First-principles data

Within r2SCAN, NbNiB<sub>2</sub> (Pnma) is found to have a dissimilarity of the filled nickel d states to those of palladium of 0.32 eV.